First-principles data

| Compound | Space group | Functional | ΔHf [eV per atom] | expt. |
|---|---|---|---|---|
| Al4BiGa3P6 | No. 160 | PBEsol | -0.38 | - |
| CoGeMnPt | No. 216 | LDA | -0.07 | - |
| AgNiTi2 | No. 123 | r²SCAN | -0.10 | - |
| Ag3RbS4Zr | No. 215 | r²SCAN+rVV10 | -0.87 | - |
| Ba2O6SbTl | No. 148 | PBEsol | -1.97 | - |
| C2H10CeCl3O3 | No. 2 | r²SCAN+rVV10 | -1.08 | - |
| BaO2Ru2S4 | No. 5 | PBEsol | -0.89 | - |
| F6KLiRh | No. 149 | r²SCAN | -2.42 | - |
| BaCaLi2Zn2 | P-3m1 | LDA | -0.07 | - |
| Fe2P | No. 189 | LAK | -0.12 | formation enthalpy = -39 kcal/mol (298 K) |
| TlGeSbI6 | P312 | revTPSS | -0.49 | - |
| Mn12P7U2 | No. 174 | r²SCAN | -0.68 | - |
| CoIr3Ta2 | No. 166 | PBEsol | -0.29 | - |
| La2PtRh3Sn4 | No. 115 | r²SCAN | -0.83 | - |
| BBr2Ca2O3Rb | No. 155 | LDA | -2.66 | - |
| Cu2Ga2S3Se2Zn | No. 8 | LDA | -0.63 | - |